DFT results

formula & space group & functional & volume of the conventional unit cell (18 atoms) [Å³] \\
\hline
RbCdIrBr$_4$Cl$_2$ & C2, #5 & DFT (LDA) & 542.4 \\